1. CaNiNb<sub>2</sub>N<sub>4</sub> (space group Cmcm): r2SCAN mean net atomic charge of Ca from Bader analysis 1.48 e, mean net atomic charge of Ni from Bader analysis 0.51 e, mean net atomic charge of Nb from Bader analysis 2.21 e, mean net atomic charge of N from Bader analysis -1.60 e
2. La<sub>2</sub>MgZn<sub>3</sub>In<sub>4</sub> (space group P-4m2): r2SCAN mean net atomic charge of La from Bader analysis 1.44 e, mean net atomic charge of Mg from Bader analysis 1.45 e, mean net atomic charge of Zn from Bader analysis -0.43 e, mean net atomic charge of In from Bader analysis -0.76 e
3. Y<sub>2</sub>Cu<sub>3</sub>Ag (space group P4mm): r2SCAN mean net atomic charge of Y from Bader analysis 1.57 e, mean net atomic charge of Cu from Bader analysis -0.76 e, mean net atomic charge of Ag from Bader analysis -0.85 e
4. C26H6F10N2 (space group P-1): r2SCAN+rVV10 mean net atomic charge of C from Bader analysis 0.33 e, mean net atomic charge of H from Bader analysis 0.09 e, mean net atomic charge of N from Bader analysis -1.27 e, mean net atomic charge of F from Bader analysis -0.67 e
5. SrAu<sub>2</sub>P<sub>4</sub> (space group Fddd): r2SCAN mean net atomic charge of Sr from Bader analysis 1.55 e, mean net atomic charge of Au from Bader analysis -0.37 e, mean net atomic charge of P from Bader analysis -0.20 e
6. Sc3IrCu2 (space group P-3m1): r2SCAN mean net atomic charge of Sc from Bader analysis 1.55 e, mean net atomic charge of Ir from Bader analysis -2.35 e, mean net atomic charge of Cu from Bader analysis -1.15 e
7. Zn3MnCr8Se16 (space group R3m): r2SCAN mean net atomic charge of Zn from Bader analysis 0.85 e, mean net atomic charge of Mn from Bader analysis 1.15 e, mean net atomic charge of Cr from Bader analysis 1.28 e, mean net atomic charge of Se from Bader analysis -0.87 e
8. Mg<sub>4</sub>ZnIn<sub>3</sub> (space group P4/mmm): r2SCAN mean net atomic charge of Mg from Bader analysis 1.45 e, mean net atomic charge of Zn from Bader analysis -1.80 e, mean net atomic charge of In from Bader analysis -1.33 e
9. ordered Ba<sub>0.75</sub>Ca<sub>0.25</sub> (space group P2/m): r2SCAN mean net atomic charge of Ba from Bader analysis 0.20 e, mean net atomic charge of Ca from Bader analysis -0.59 e
10. MgBeTe2 (space group I-42d): r2SCAN+rVV10 mean net atomic charge of Mg from Bader analysis 1.60 e, mean net atomic charge of Be from Bader analysis 1.56 e, mean net atomic charge of Te from Bader analysis -1.58 e
11. Na2CoH5 (space group P4/mmm): r2SCAN mean net atomic charge of Na from Bader analysis 0.86 e, mean net atomic charge of Co from Bader analysis 0.50 e, mean net atomic charge of H from Bader analysis -0.44 e
12. C<sub>8</sub>H<sub>2</sub>Ag<sub>5</sub>N<sub>5</sub>O<sub>9</sub> (space group P-1): r2SCAN+rVV10 mean net atomic charge of Ag from Bader analysis 0.65 e, mean net atomic charge of C from Bader analysis 0.02 e, mean net atomic charge of O from Bader analysis -0.56 e, mean net atomic charge of N from Bader analysis 0.27 e
13. FeSn<sub>3</sub>Se (space group Pm-3m): r2SCAN mean net atomic charge of Fe from Bader analysis -0.48 e, mean net atomic charge of Sn from Bader analysis 0.51 e, mean net atomic charge of Se from Bader analysis -1.05 e
14. MnGa<sub>2</sub>Br<sub>2</sub>Cl<sub>6</sub> (space group C2/m): r2SCAN+U+rVV10 mean net atomic charge of Mn from Bader analysis 1.46 e, mean net atomic charge of Ga from Bader analysis 1.57 e, mean net atomic charge of Br from Bader analysis -0.47 e, mean net atomic charge of Cl from Bader analysis -0.61 e
15. HgIn<sub>2</sub>I<sub>8</sub> (space group C2/m): r2SCAN+rVV10 mean net atomic charge of Hg from Bader analysis 0.53 e, mean net atomic charge of In from Bader analysis 1.15 e, mean net atomic charge of I from Bader analysis -0.35 e
16. Sr<sub>4</sub>AsSe<sub>2</sub> (space group Cmcm): r2SCAN+rVV10 mean net atomic charge of Sr from Bader analysis 1.38 e, mean net atomic charge of As from Bader analysis -2.09 e, mean net atomic charge of Se from Bader analysis -1.56 e
17. YTa3Se6 (space group P6322): r2SCAN mean net atomic charge of Y from Bader analysis 1.92 e, mean net atomic charge of Ta from Bader analysis 1.43 e, mean net atomic charge of Se from Bader analysis -1.04 e
18. K3Ce2HgS6 (space group C2/m): r2SCAN+rVV10 mean net atomic charge of K from Bader analysis 0.81 e, mean net atomic charge of Ce from Bader analysis 1.96 e, mean net atomic charge of Hg from Bader analysis 0.63 e, mean net atomic charge of S from Bader analysis -1.16 e
19. CsAg3HfS4 (space group P-43m): r2SCAN+rVV10 mean net atomic charge of Cs from Bader analysis 0.83 e, mean net atomic charge of Ag from Bader analysis 0.37 e, mean net atomic charge of Hf from Bader analysis 2.04 e, mean net atomic charge of S from Bader analysis -1.00 e
20. MgTaIr2 (space group Pmmm): r2SCAN mean net atomic charge of Mg from Bader analysis 1.61 e, mean net atomic charge of Ta from Bader analysis 1.59 e, mean net atomic charge of Ir from Bader analysis -1.60 e
21. Ac<sub>3</sub>Ni<sub>2</sub>MnO<sub>9</sub> (space group P-3m1): r2SCAN+U mean net atomic charge of Ni from Bader analysis 1.40 e, mean net atomic charge of Mn from Bader analysis 1.95 e, mean net atomic charge of Ac from Bader analysis 2.29 e, mean net atomic charge of O from Bader analysis -1.29 e
22. 4H-carborundum: r2SCAN mean net atomic charge of Si from Bader analysis 2.88 e, mean net atomic charge of C from Bader analysis -2.88 e
23. NaPd<sub>3</sub>O<sub>4</sub> (space group Pm-3n): r2SCAN mean net atomic charge of Na from Bader analysis 0.88 e, mean net atomic charge of Pd from Bader analysis 0.99 e, mean net atomic charge of O from Bader analysis -0.96 e
24. TlAg<sub>2</sub>F<sub>6</sub> (space group P2<sub>1</sub>/c): r2SCAN mean net atomic charge of Tl from Bader analysis 1.91 e, mean net atomic charge of Ag from Bader analysis 1.08 e, mean net atomic charge of F from Bader analysis -0.68 e